Simulation summary

crystal & space group & case & functional & remark & lattice thermal conductivity along the c axis at 300 K [W/(m K)] \\
\hline
AlTe & R3m & at 2 GPa & r2SCAN+D3(BJ) & doubtful & 3.405 \\
tetragonal ZrSnO$_4$ & I-4m2, no. 119 & biaxially strained by +2.4% in the (001) plane & GGA-PBEsol & doubtful: two programs disagree under PBEsol & 10.93 \\